Computed values

titanium nitride (TiN)
functional: LDA
volume of the conventional unit cell (8 atoms): 73.26 Å³

hafnium selenide (HfSe$_2$) in P4$_2$/nmc
functional: PBEsol
conventional cell volume (Z = 2): 137.5 Å³